Crystal & Space group & Theory & Result \\
\hline
Sr2Pd2TeSeO12 & C2 & r2SCAN+rVV10 & cell volume 483.8 Å³; number of atoms in the cell 36; volume per atom 13.44 Å³ \\
lithium metathioborate (LiBS2) & P3m1 & PBE+D3(BJ) & unit-cell volume (Z = 1) 58.43 Å³ \\
Sn6Rh3Ca & Cmcm & r2SCAN & unit cell volume (40 atoms) 900.8 Å³ \\
Al3Ru3W2 & P-6m2 & SOGGA & unit-cell volume 113.5 Å³; number of formula units Z 1 \\
delta-ZrH2 & Fm-3m & rSCAN & unit cell volume 109.7 Å³; number of atoms in the cell 12; volume per atom 9.138 Å³ \\
SrZnAg & P-6m2 & PET-OMat-S (machine-learned potential) & conventional cell volume (Z = 1) 79.67 Å³ \\
beryllium telluride (BeTe) & P4_2/mnm & PBEsol & unit cell volume 185.1 Å³; number of formula units Z 4 \\
BaSrC4N4S4 & C2 & PET-OMat-S (machine-learned potential) & unit-cell volume 603.1 Å³; number of formula units Z 2 \\
Au2Mo2CO2 & R-3m & r2SCAN & unit cell volume (hexagonal axes, 42 atoms) 556.5 Å³ \\
ferroelectric orthorhombic hafnium(IV) oxide & - & r2SCAN & unit cell volume (Z = 4) 133.5 Å³ \\
GaInP2 & P4/mmm & r2SCAN & cell volume 75.71 Å³; number of formula units Z 1 \\
NaPb2GaO4 & I-42m & MACE-MPA-0 (machine-learned potential) & cell volume V (16 atoms) 294.0 Å³; volume per atom 18.38 Å³ \\